Computed values

r2SCAN+rVV10 run on Pt2NdB2C in I4/mmm, tetragonal finished: mass density = 11.98 g/cm3, E_hull (compound itself excluded from the hull) = 7 meV atom⁻¹, DOS at the Fermi level = 0.35 per eV per atom
DFT (r2SCAN) run on PdLi2Sb in F-43m, cubic finished: mass density = 6.29 g/cm3, E_hull (compound itself excluded from the hull) = -18 meV atom⁻¹, E_coh = 3.14 eV per atom, DOS at the Fermi level = 0.31 per eV per atom
DFT-PBEsol run on HgBi2Se2Br4 in P2_1/c, monoclinic finished: mass density = 6.27 g/cm3
DFT-PBE run on CrPtNa4Se4 in P2_1, monoclinic finished: mass density = 4.62 g/cm3, E_hull (compound itself excluded from the hull) = 84 meV atom⁻¹, E_coh = 3.22 eV per atom
DFT (r2SCAN) run on rhodium silicide (RhSi) in Pnma, orthorhombic finished: mass density = 7.96 g/cm3, E_hull (compound itself excluded from the hull) = -49 meV atom⁻¹, E_coh = 5.90 eV per atom, DOS at the Fermi level = 0.27 per eV per atom; vs expt.: density 8.071 g/cm³ (MnP type, X-ray density)
DFT (r2SCAN) run on NiFeMn2 in P4/mmm, tetragonal finished: mass density = 7.25 g/cm3, E_hull (compound itself excluded from the hull) = 85 meV atom⁻¹, E_coh = 4.01 eV per atom, DOS at the Fermi level = 0.50 per eV per atom
DFT (r2SCAN) run on Ba3AgSi5 in P-62m finished: mass density = 4.67 g/cm3, E_hull (compound itself excluded from the hull) = 16 meV atom⁻¹, E_coh = 4.07 eV per atom, DOS at the Fermi level = 0.38 per eV per atom
r2SCAN+rVV10 run on ZnYCsTe3 in Cmcm, orthorhombic finished: mass density = 5.21 g/cm3, E_hull (compound itself excluded from the hull) = -20 meV atom⁻¹, E_coh = 3.70 eV per atom; vs expt.: density 5.229 g/cm³ (orthorhombic, 153 K, X-ray density)
DFT-PBE run on Zr2BBr2 in P-3m1, trigonal finished: mass density = 4.97 g/cm3, E_hull (compound itself excluded from the hull) = -61 meV atom⁻¹, E_coh = 5.47 eV per atom, DOS at the Fermi level = 0.26 per eV per atom
r2SCAN+rVV10 run on NbLi2NaSe4 in P-1, triclinic finished: mass density = 4.26 g/cm3, E_hull (compound itself excluded from the hull) = 28 meV atom⁻¹, E_coh = 3.90 eV per atom
DFT (r2SCAN) run on IrF5 in C2221 finished: mass density = 5.63 g/cm3, E_hull (compound itself excluded from the hull) = 3 meV atom⁻¹, E_coh = 3.53 eV per atom
DFT-PBE run on spinel CdFe2O4 in Fd-3m finished: mass density = 5.66 g/cm3, E_hull (compound itself excluded from the hull) = 61 meV atom⁻¹, E_coh = 4.43 eV per atom; vs expt.: density 5.76 g/cm³ (spinel, X-ray density)
r2SCAN+U run on Mn3BiSb5O18 in P3, trigonal finished: mass density = 6.48 g/cm3, E_hull (compound itself excluded from the hull) = 79 meV atom⁻¹
DFT (r2SCAN) run on RbTaB2O6 in R-3, rhombohedral finished: mass density = 4.84 g/cm3, E_coh = 6.58 eV per atom
rev-vdW-DF2 run on Pb7AgI16 in C2/m, monoclinic finished: mass density = 6.01 g/cm3, E_hull (compound itself excluded from the hull) = 20 meV atom⁻¹
DFT (r2SCAN) run on MnGa4P5 in I-4 finished: mass density = 3.99 g/cm3, E_hull (compound itself excluded from the hull) = 106 meV atom⁻¹, E_coh = 3.58 eV per atom, DOS at the Fermi level = 0.22 per eV per atom
DFT (r2SCAN) run on BePt2 in I4/mmm, tetragonal finished: mass density = 17.44 g/cm3, E_coh = 5.64 eV per atom, DOS at the Fermi level = 0.33 per eV per atom
r2SCAN+rVV10 run on Au3Rb7O2 in I4/mmm, tetragonal finished: mass density = 4.95 g/cm3, E_coh = 2.57 eV per atom
r2SCAN+D4 run on diborane (B2H6) in C2/m, monoclinic finished: mass density = 0.63 g/cm3; vs expt.: B2H6 (phase not stated): density 0.577 g/cm³ (90 K)
DFT (r2SCAN) run on NiZnS2 in Pc, monoclinic finished: mass density = 4.22 g/cm3, E_coh = 3.64 eV per atom, DOS at the Fermi level = 0.08 per eV per atom
DFT (r2SCAN) run on PbB6O4N4 in C2 finished: mass density = 4.03 g/cm3, E_hull (compound itself excluded from the hull) = 32 meV atom⁻¹, E_coh = 6.46 eV per atom
DFT-PBE run on ScY3O6 in R-3, rhombohedral, treated as non-magnetic finished: mass density = 4.73 g/cm3, E_coh = 7.12 eV per atom
DFT (r2SCAN) run on Zn14Pt3Y2 in R-3m, rhombohedral finished: mass density = 9.26 g/cm3, E_coh = 2.90 eV per atom, DOS at the Fermi level = 0.36 per eV per atom
r2SCAN+D4 run on LiOH·2H2O in P1 finished: mass density = 1.47 g/cm3, E_hull (compound itself excluded from the hull) = 26 meV atom⁻¹